## Cs2AgBiBr6 (Fm-3m)
LDA results
compression modulus: 33 GPa
experiment: bulk modulus = 27.3 GPa

## Na4Mg4CoBi3 (#12)
r2SCAN results
density: 4.36 g/cc
ΔE vs. competing phases: 215 meV per atom
E_coh: 2.10 eV per atom
total DOS at the Fermi energy: 0.19 per eV per atom